{"formula": "beta-CdP2", "sg": "P43212", "case": "interstitial Na", "xc": "a hydrogen-like model (on r2SCAN's band mass)", "remark": "a hydrogen-like estimate", "EC − ED (DD-RSH-CAM) [eV]": 0.06, "distance of the deepest charge transition level from the closer band edge, calculated with DD-RSH-CAM [eV]": 0.06}
{"formula": "MgZn2S3", "sg": "Cmc21", "case": "interstitial Al", "xc": "the study of a defect in DD-RSH-CAM (with r2SCAN's lattice and size correction)", "EC − ED (DD-RSH-CAM) [eV]": 0.88, "DD-RSH-CAM acceptor transition level of the defect relative to the valence band maximum [eV]": 3.86, "distance of the deepest charge transition level from the closer band edge, calculated with DD-RSH-CAM [eV]": 2.07}
{"formula": "orthorhombic Ba5Sc6O14", "sg": "Cmc21, orthorhombic", "case": "substitutional magnesium impurity at the scandium site (Mg(Sc))", "xc": "the study of a defect in DD-RSH-CAM (with r2SCAN's lattice and size correction)", "EC − ED (DD-RSH-CAM) [eV]": 4.11, "DD-RSH-CAM acceptor transition level of the defect relative to the valence band maximum [eV]": 2.80, "distance of the deepest charge transition level from the closer band edge, calculated with DD-RSH-CAM [eV]": 2.80}